monoclinic MoVSi2 (P2/m), constrained to the TiVSi2 lattice / GGA-PBEsol / electronic DOS in a window of about ±0.2 eV centered on the Fermi energy: 0.757 states/eV per atom / mean Fermi velocity ⟨vF⟩: 4.900 10⁵ m/s
orthorhombic V3Pd6ZnCd2 (Cmmm) / r²SCAN (remark: doubtful: the cells may be in different spin or electronic states, so their differences needn't come from the stated change) / theoretical density: 9.844 g/cm^3 / average nearest-neighbor distance ⟨dNN⟩: 2.707 Å / length of lattice vector a: 4.009 Å / unit-cell edge length b: 12.06 Å / length of lattice vector c: 7.544 Å / avg. distance from Zn to its 12 NNs: 2.814 Å
rhombohedral Rb3Al2GaBi3H3 (R3), under uniaxial strain of +1% in the [1-100] direction / GGA-PBEsol / ΔE vs. the undeformed cell: 0.382 meV atom⁻¹ / uniaxial stress (tension positive): 0.447 GPa
Ruddlesden-Popper Ba2SnO4 (I4/mmm) / r²SCAN / pressure derivative of the band gap: 67.4 meV/GPa / theoretical band gap volume deformation potential: -7.41 eV / theoretical slope of the minimum direct gap vs. ln(V/V0): -8.39 eV / bulk modulus −V(∂P/∂V): 110 GPa
LiNbO3-type ZnTiO3, under uniaxial strain of -0.8% in the [1-100] direction / HSE / theoretical minimum vertical band gap: 4.587 eV; vs lab value: unstrained ZnTiO3 (R-3): band gap 3.06 eV
Ca5Cu2Ir2O12 (P1) / r²SCAN / DOS effective mass md* of the conduction band: 6.5 m_0 / Nc at room temperature: 4.1e+20 cm^-3 / CB1–CB2 separation within the CBM spin channel: 0.16 eV / energy separation to the opposite-spin conduction band minimum: 0.02 eV / effective mass of a hole (m*h): 2.8 m_0 / hole density-of-states effective mass: 2.5 m_0
orthorhombic GeO (Pca21), (120)-oriented surface, Ge-terminated, with O beneath, from the bulk band edges / r²SCAN+rVV10 / valence band maximum below the vacuum level: 5.1 eV
orthorhombic IrPtZn6 (Pmm2) / r²SCAN / elastic stiffness constant C11: 260 GPa / elastic stiffness constant C12: 99.7 GPa / elastic stiffness constant C13: 108 GPa / elastic stiffness constant C22: 247 GPa / elastic stiffness constant C23: 102 GPa / elastic stiffness constant C33: 193 GPa